Simulation summary

formula & symmetry & system & functional & remark & result \\
\hline
PB$_3$O$_6$ & C2 & - & DFT (LDA) & - & hole mass (harmonic mean over directions) 3.861 m_e \\
MgNiRuP2 & I-4m2 & - & DFT-HSE06 & - & calculated band gap 0.00 eV \\
strontium tellurate & Pbcn & - & DFT-r2SCAN & - & electron Frohlich coupling 2.70; electron polaron binding 141 meV; electron polaron mass 0.96 m_e; hole Frohlich coupling 7.34; mean longitudinal polar phonon 50 meV \\
MgCrIr₂ & P4/mmm & - & DFT-r2SCAN & - & plasma frequency 3.63 eV; rms Fermi velocity 5.39 ×10⁵ m/s; resistivity times mean free path 21.6 ×10⁻¹⁶ Ω m²; lowest plasma frequency 1.42 eV; highest plasma frequency 4.33 eV; resistivity times mean free path along best axis 15.2 ×10⁻¹⁶ Ω m² \\
MgAl$_5$ & Cmcm & - & optB86b-vdW & - & volume 17.4 Å³ per atom \\
C$_{16}$H$_{30}$Cl$_4$N$_4$O$_2$U & P$\bar{1}$ & - & r2SCAN+rVV10 & - & energy above hull 153 meV/atom; cohesive energy 4.45 eV/atom; density 1.99 g/cm³; formation energy with spin-orbit coupling -0.420 eV/atom \\
LiScO2 & I41/amd & Sc on Li's site & DFT-HSE06 & further charges may be stable & transition level above valence band (+2/+1) 5.01 eV; transition level below conduction band (+2/+1) 0.74 eV; transition level above valence band (+1/0) 5.43 eV; transition level below conduction band (+1/0) 0.33 eV; transition level above valence band (0/-1) 5.73 eV; transition level below conduction band (0/-1) 0.02 eV \\
ZrNiCuAl & P$\bar{6}$m2 & - & DFT-PBEsol & - & bulk modulus 151 GPa \\
BaSrPdO3 & C2/m & - & r2SCAN+SOC & The undoped crystal's own electrons and holes change the coefficient by 10 μV/K or more up to 10¹⁹ per cm³ at 600 K and up to 10²⁰ at 900 K, and the second set's often at heavier doping and lower temperature too. Those values, of which some even have their sign reversed, hang on the gap, and on giving electrons and holes the same relaxation time. r2SCAN usually makes a gap too narrow. HSE06 gives these bands a gap of 2.01 eV & undoped Seebeck coefficient (300 K) -682 μV/K; undoped Seebeck coefficient (600 K) -378 μV/K; undoped Seebeck coefficient (900 K) -269 μV/K \\
Nb$_2$NiSi$_2$ & C2/m & - & DFT-r2SCAN & - & mean interband ε2 from 800 to 2500 nm 39 \\
ordered Ta$_{2.5}$Nb$_{2.5}$W & C2/m & Zr substituting for Ta (next to 6 Nb, 6 Ta and 2 W), substitution level 1/15 & DFT-HSE06 & - & density of states within about 0.4 eV of the Fermi level 0.958 states/eV per atom \\
Ti$_5$BSb$_3$ & P6$_3$/mcm & Mössbauer signal from 121Sb nuclei & DFT-r2SCAN & - & isomer shift against InSb (Sb) 1.79 mm/s; quadrupole coupling (Sb) 7.00 mm/s; field gradient Vzz (Sb) -16.0 ×10²¹ V/m²; field gradient's asymmetry (Sb) 0.59 \\
BaGaAlSe$_4$ & P4/nbm & - & r2SCAN+rVV10 and r2SCAN & - & electron Frohlich coupling 1.08; electron polaron binding 27 meV; electron polaron mass 0.40 m_e; hole Frohlich coupling 1.97; hole polaron binding 50 meV; hole polaron mass 1.5 m_e \\
PaHBr$_2$ & P6$_3$/mmc & - & r2SCAN+rVV10 & - & states at the Fermi level per eV per atom of its element (Pa 6d) 0.060; states at the Fermi level per eV per atom of its element (Pa 5f) 0.12; states at the Fermi level per eV per atom of its element (H 1s) 0.00; states at the Fermi level per eV per atom of its element (Br 4p) 0.002 \\
LaCo2Ge2 & I4/mmm & on the lattice of LaAu2Ge2 & DFT-r2SCAN & doubtful & Drude plasma energy (mean over directions) 3.654 eV; Drude plasma energy (in the basal plane) 3.652 eV; Drude plasma energy (along c) 3.656 eV; resistivity times mean free path, ρλ (mean over directions) 20.43 10⁻¹⁶ Ω m²; resistivity times mean free path, ρλ (in the basal plane) 19.21 10⁻¹⁶ Ω m²; resistivity times mean free path, ρλ (along c) 23.41 10⁻¹⁶ Ω m² \\
Ca$_2$LaInSe$_4$ & P2/m & - & r2SCAN+rVV10 & - & bulk modulus 48 GPa \\